{"formula": "AlSb", "xc": "PBEsol", "unit cell volume [Å³]": 234.7, "number of atoms in the cell": 8}
{"formula": "FeF3", "sg": "P6_322", "xc": "HSE06", "unit cell volume (8 atoms) [Å³]": 96.16, "volume per atom [Å³]": 12.02}